| Formula | Space group | Method | Result |
|---|---|---|---|
| tetragonal Ba8Mo8O23 | I4/mmm, no. 139 | r2SCAN meta-GGA | cell volume (Z = 2) 1064 Å³ |
| monoclinic AlAs2In3P2 | Cm, no. 8 | DFT (PBEsol) | cell volume V 812.1 Å³; number of formula units Z 4 |
| Nb2VO5 | Pca21 | r²SCAN+U | unit-cell volume 368.0 Å³; number of atoms in the cell 32; volume per atom 11.50 Å³ |
| tetragonal AsCoLa | I4_1md, no. 109 | r2SCAN meta-GGA | unit cell volume (Z = 4) 243.7 Å³ |
| Mo7SiS16 | Cm | r²SCAN+D4 | unit-cell volume 870.7 Å³; number of atoms in the cell 48 |
| alpha-Li2O | - | r2SCAN meta-GGA | unit-cell volume 95.04 Å³; number of atoms in the cell 12 |
| rhombohedral Ta2W3 | R-3m, no. 166 | EAM (force field) | unit cell volume (hexagonal axes) 249.6 Å³; number of atoms in the cell 15 |
| Ti2Ag | I4/mmm | DFT (PBEsol) | unit cell volume (6 atoms) 99.29 Å³; volume per atom 16.55 Å³ |
| trigonal C3Ge5 | P3m1, no. 156 | DFT (PBEsol) | unit cell volume (Z = 1) 117.8 Å³; volume per atom 14.72 Å³ |
| CsCl-type RuZr | - | r2SCAN meta-GGA | cell volume 34.64 Å³; number of formula units Z 1 |
| tetragonal CuInNb4 | I422, no. 97 | HSE06 hybrid DFT | unit-cell volume (Z = 2) 212.5 Å³; volume per atom 17.70 Å³ |
| tetragonal Co2GeNiSi2 | P4mm, no. 99 | DFT-LDA | volume of the conventional unit cell (6 atoms) 65.58 Å³ |
| Ca2ZnTiO5 | Ima2 | r2SCAN meta-GGA | cell volume (Z = 4) 446.8 Å³ |
| orthorhombic Al6PtRh5 | Cmmm, no. 65 | MS0 | volume of the conventional unit cell 319.9 Å³; number of atoms in the cell 24 |
| orthorhombic H4HfNi3 | Pmn2_1, no. 31 | r2SCAN meta-GGA | cell volume V 126.6 Å³; number of atoms in the cell 16 |
| Bi5Ga3Cl12 | R-3c | r²SCAN+rVV10 | unit-cell volume (hexagonal axes, Z = 6) 3581 Å³; volume per atom 29.84 Å³ |
| tetragonal CaIrN | P4/mmm, no. 123 | r²SCAN+rVV10 | cell volume V 48.54 Å³; number of formula units Z 1; volume per atom 16.18 Å³ |
| LiRhIn2 | Fm-3m | vdW-DF-cx | unit cell volume 273.1 Å³; number of atoms in the cell 16; volume per atom 17.07 Å³ |
| orthorhombic CoNbO6Sn | P2_12_12, no. 18 | r²SCAN+U+rVV10 | unit cell volume 382.0 Å³; number of formula units Z 4; volume per atom 10.61 Å³ |
| Y3Sc3AsTe5 | Cm | r²SCAN+rVV10 | cell volume (Z = 2) 636.6 Å³; volume per atom 26.52 Å³ |
| rhombohedral ClHg2Sb | R3m, no. 160 | DFT (PBE) | cell volume V (hexagonal axes) 431.7 Å³; number of formula units Z 3 |
| tetragonal Au4O4Zr | I-4m2, no. 119 | r2SCAN meta-GGA | cell volume (Z = 2) 277.2 Å³ |
| tetragonal As4CdGa2Sn | I-42m, no. 121 | PET-OMat-S+D3(BJ) (machine-learned potential) | conventional cell volume (16 atoms) 409.0 Å³ |
| La2Rh2Pd | P4/mbm | r2SCAN meta-GGA | volume of the conventional unit cell 217.4 Å³; number of atoms in the cell 10; volume per atom 21.74 Å³ |
| trigonal K2Sb2Te2Ti3 | P-3m1, no. 164 | r²SCAN+rVV10 | unit cell volume 266.3 Å³; number of atoms in the cell 9 |
| MgSnSeTe | R3m | DFT (PBE) | unit cell volume (hexagonal axes) 328.1 Å³; number of atoms in the cell 12 |
| orthorhombic NbRh5Ti2 | Pbam, no. 55 | r2SCAN meta-GGA | unit cell volume 236.6 Å³; number of atoms in the cell 16; volume per atom 14.79 Å³ |
| BaSnHf2O6 | Pmm2 | r2SCAN meta-GGA | unit cell volume (10 atoms) 143.0 Å³ |
| SrPbZr3O8 | Cm | r2SCAN meta-GGA | unit cell volume (26 atoms) 406.5 Å³ |
| rhombohedral KPrTe2 | R-3m, no. 166 | DFT (PBE) | cell volume V (hexagonal axes) 464.6 Å³; number of formula units Z 3; volume per atom 38.72 Å³ |
| rhombohedral LiNOPb | R3m, no. 160 | DFT-LDA | unit cell volume (hexagonal axes, Z = 3) 168.1 Å³; volume per atom 14.01 Å³ |
| trigonal C6Cr2GeMnTe2 | P3m1, no. 156 | r2SCAN meta-GGA | unit cell volume 203.4 Å³; number of formula units Z 1 |